Computed values

Within r2SCAN+rVV10, SrCaBiI in R-3m is found to have an average partial charge on strontium by Bader partitioning of 1.50 e, an average partial charge on calcium by Bader partitioning of 1.37 e, an average partial charge on bismuth by Bader partitioning of -2.06 e and an average partial charge on iodine by Bader partitioning of -0.81 e.
Holes in Bi2MgTe4 in R-3m was studied in HSE06 + SOC, where its thermopower S with 1e+18 carriers/cm³ at 300 K equals 399 uV/K, its thermopower S with 1e+19 carriers/cm³ at 300 K equals 222 uV/K, its thermopower S with 1e+20 carriers/cm³ at 300 K equals 98 uV/K and its thermopower S with 1e+21 carriers/cm³ at 300 K equals 74 uV/K.
Fe3Ir4 in I4/mmm was studied in r2SCAN + SOC, where its spin magnetisation equals 0.36 T.
Within r2SCAN with HSE06 band edges, Se on N's site in Zr2N2Se in P63/mmc (in the growth that favours it most) is found to have a ΔEf(q = +1) with the Fermi energy at the VBM of 1.85 eV and a ΔEf(q = 0) with the Fermi energy at the VBM of 2.99 eV.
LiPd4Bi in C2/m was studied in Meep, on r2SCAN, where its wire-grid polarizer extinction ratio at 248 nm equals 20.5 dB and its wire-grid transmission for the passed polarisation at 248 nm equals 43 %.
V2Ni in Fmmm was studied in HISS, where its lowest optical-branch frequency at the BZ center (negative for an imaginary mode) equals 121.3 1/cm.
CeAg2In Heusler compound was studied in PBEsol (remark: without LO-TO splitting), where its highest-frequency Γ mode without LO–TO splitting equals 138 1/cm.
Within r2SCAN, CaNiRu in Imma is found to have a Ca 3d partial density of states at the Fermi level per eV per Ca atom of 0.16, a Ni 3d partial density of states at the Fermi level per eV per Ni atom of 0.82 and a Ru 4d partial density of states at the Fermi level per eV per Ru atom of 1.17.
Within r2SCAN, TaFeSi in Cmcm is found to have a silicon electric field gradient (Vzz) of -2.83 ×10²¹ V/m² and an EFG asymmetry parameter η at the Si site of 0.57.
Within HSE06, PbZn2Te3 in Imm2 (lattice fixed to that of HgZn2Te3) is found to have a calculated smallest direct gap of 2.131 eV.
Dy2Ni2Sn in P4/mbm was studied in r2SCAN, where its interband imaginary permittivity ε″ at 3 eV equals 12 and its interband imaginary permittivity ε″ at 5 eV equals 6.9.
the V3S4 (100) surface in C2/m (top layer a half-occupied layer of V, then S) was studied in r2SCAN, where its vacuum work function equals 3.28 eV.
MnFe5Ni6 in Cmmm was studied in r2SCAN, where its average volume of manganese atoms by Bader partitioning equals 10.5 Å^3, its average volume of iron atoms by Bader partitioning equals 10.8 Å^3 and its average volume of nickel atoms by Bader partitioning equals 12.0 Å^3.
Within r2SCAN, Hf2Mo2C3 in C2/m is found to have a bare intraband plasma frequency ħω_p of 4.24 eV, a lowest principal unscreened plasma frequency of 3.27 eV, a lowest bulk plasmon energy of 22.72 eV, a solar energy absorption of an opaque layer of 48 %, a luminous transmittance of a 10 nm thick film of 22 % and a bandwidth of hyperbolic dispersion of 0.00 eV.
Within r2SCAN+U, CrAsO4 in Imma is found to have a valence band effective density of states Nv at 300 K of 1.5e+21 per cm³, a splitting between the top valence band and the next same-spin band of 0.00 eV and a depth of the opposite-spin valence-band top below the VBM of 0.06 eV.
Within HSE06, Sr3NF3 in Pm-3m is found to have a calculated direct band gap of 2.26 eV and a calculated Eg (with SOC) of 2.23 eV.
Within r2SCAN+rVV10, an Os(0001) coating on LaInO3(100) (orthorhombic perovskite structure) (remark: this method failed a lab check: a work of adhesion's change between two substrates) is found to have a work of interfacial separation per unit area of 2.10 J/m², a min(W_sep, 2γ_metal) of 2.10 J/m² and an equilibrium contact angle of 115 degrees.
Within r2SCAN + SOC, CoAs2 in P21/c (remark: The undoped crystal's own electrons and holes change the coefficient by 10 μV/K or more up to 10¹⁸ per cm³ at 300 K, up to 10²⁰ at 600 K and up to 10²⁰ at 900 K, and the second set's often at heavier doping and lower temperature too. Those values, of which some even have their sign reversed, hang on the gap, and on giving electrons and holes the same relaxation time. r2SCAN usually makes a gap too narrow. HSE06 gives these bands a gap of 0.28 eV) is found to have a relaxation-time-normalized electrical conductivity of the undoped crystal along its most conductive axis at 300 K of 0.051 ×10¹⁸ per Ω m s, a relaxation-time-normalized electrical conductivity of the undoped crystal along its most conductive axis at 600 K of 1.8 ×10¹⁸ per Ω m s, a relaxation-time-normalized electrical conductivity of the undoped crystal along its most conductive axis at 900 K of 7.4 ×10¹⁸ per Ω m s, a relaxation-time-normalized conductivity at 300 K (undoped, second-highest principal value) of 0.027 ×10¹⁸ per Ω m s, a relaxation-time-normalized conductivity at 600 K (undoped, second-highest principal value) of 0.85 ×10¹⁸ per Ω m s and a relaxation-time-normalized conductivity at 900 K (undoped, second-highest principal value) of 3.4 ×10¹⁸ per Ω m s.
B6Sb5P in P31m was studied in PBEsol (remark: doubtful), where its total (electronic + ionic) dielectric constant equals 11.8.
Within HSE06, hydrogen in an interstitial position in SnTe in Pnma (remark: further charges may be stable) is found to have a (+1/-1) CTL above the VBM of 0.42 eV and a (+1/-1) CTL below the CBM of 0.05 eV.
Within r2SCAN+rVV10, the InTe (210) surface in Fm-3m is found to have a vacuum work function of 4.44 eV.
Within B3LYP, KClO4 in Pnma is found to have a calculated band gap of 7.90 eV. In experiments on it, the band gap is 6.0 eV (approximate value).
Within r2SCAN, ordered Cd0.125Mg0.875O in P3m1 is found to have a total (electronic + ionic) dielectric constant of 6.2.
Within r2SCAN+U, KHg2CoO4 in I222 is found to have a net magnetization of 0.36 T.
YBiO3 in C2/c was studied in r2SCAN, where its average partial charge on yttrium by Bader partitioning equals 2.25 e, its average partial charge on bismuth by Bader partitioning equals 1.81 e and its average partial charge on oxygen by Bader partitioning equals -1.35 e.
ZnGaAlTe3Se in P1 was studied in r2SCAN and r2SCAN+rVV10 (remark: signs depend on the cell's orientation), where its linear electrooptic coefficient r63 (electronic only) equals 3.66 pm/V, its linear electrooptic coefficient r41 (electronic only) equals 3.62 pm/V, its linear electrooptic coefficient r52 (electronic only) equals 3.59 pm/V, its linear electrooptic coefficient r23 (electronic only) equals 0.72 pm/V, its linear electrooptic coefficient r42 (electronic only) equals 0.79 pm/V and its linear electrooptic coefficient r43 (electronic only) equals 0.37 pm/V.
Sc2LiGa in I4/mmm was studied in HSE06, where its volume per atom equals 19.1 Å3/atom.
L12 ScPd3 in Pm-3m was studied in r2SCAN, where its scandium electric field gradient (Vzz) equals 0.00 ×10²¹ V/m².
Within r2SCAN, Sr3In2Ga2 in C2/m (remark: metallic, and in good metals electrons carry most of the heat) is found to have a bulk-to-shear modulus ratio of 1.45, a longitudinal wave speed cL of 3.79 km s⁻¹, a transverse elastic wave velocity vt of 2.27 km s⁻¹, a Debye velocity of 2.51 km s⁻¹, a TD of 238 K and a κL,min of 0.47 W m⁻¹ K⁻¹.
a film of crystalline AgNi on HfO2, with 2 interfacial O atoms per nm² was studied in r2SCAN (remark: a learned potential made the glass), where its work function of the separated electrode equals 5.146 eV and its unrelaxed Wad equals 1.850 J/m².
Sc2PtPd in Fm-3m was studied in MS-PBEl (remark: doubtful: it includes the strain energy of another functional's geometry), where its formation energy per atom equals -1.12 eV per atom.
Hf2FePt9 in P4/mmm was studied in r2SCAN, where its shortest Fe–Pt bond length equals 2.76 Å, its minimum Pt–Pt interatomic distance equals 2.76 Å and its shortest Hf–Pt bond length equals 2.80 Å.